| Compound | Symmetry | Method | Result |
|---|---|---|---|
| FeMnTlCl5 | P-1 | r2SCAN+U+rVV10 | distance to the next valence band of its spin 0.08 eV |
| Cu2GdPrO2Se2 | P4mm | r2SCAN | distance to the next valence band of its spin 0.00 eV |
| PdFe2Br8 | C2/m | r2SCAN+U+rVV10 | distance to the next valence band of its spin 0.16 eV |
| CrFrTe2 | R3m | r2SCAN+rVV10 | distance to the next valence band of its spin 0.00 eV |
| Sn2CoF11 | Ibam | r2SCAN+U | distance to the next valence band of its spin 0.00 eV |
| MnCd4Te4Se | I-4 | r2SCAN+rVV10 | distance to the next valence band of its spin 0.00 eV |
| Cr2Ca2O5 | Ima2 | r2SCAN+U | distance to the next valence band of its spin 0.00 eV |
| CrF5 | P212121 | r2SCAN+U+rVV10 | distance to the next valence band of its spin 0.00 eV |
| CoSnS2O8 | P-1 | r2SCAN+U | distance to the next valence band of its spin 0.21 eV |
| HgCu2Ba3O6 | P4/mmm | r2SCAN | distance to the next valence band of its spin 0.00 eV |
| Pm2CeCs3S6 | C2/m | r2SCAN+rVV10 | distance to the next valence band of its spin 1.97 eV; distance to the valence top of the other spin 1.94 eV |
| Ga2CoF9 | C2/m | r2SCAN+U | distance to the next valence band of its spin 0.38 eV |
| TiFeBi2O6 | C2/c | r2SCAN+U | distance to the next valence band of its spin 0.91 eV |
| Ir2EuBa7O12 | R32 | r2SCAN | distance to the next valence band of its spin 0.00 eV |
| UI3Br | Cmcm | r2SCAN+rVV10 | distance to the next valence band of its spin 0.00 eV |
| Tl3RuCl7 | Cm | r2SCAN+rVV10 | distance to the next valence band of its spin 0.26 eV |